First-principles data

Q: What does DFT (r2SCAN) give for the inner-shell 3d electrons of Rh atoms in RhSn (P213, No. 198) (reference: rhodium, in space group 225)?
A: The core-electron binding energy (CEBE) measured from the Fermi level is 306.71 eV, the core-level ΔEb is -0.49 eV, the initial-state contribution to the core-level shift is -0.82 eV and the core-level shift due to final-state effects is 0.33 eV.